Föppl-structure Li<sub>2</sub>O<sub>2</sub> by r2SCAN → static dielectric constant ε<sub>0</sub> 9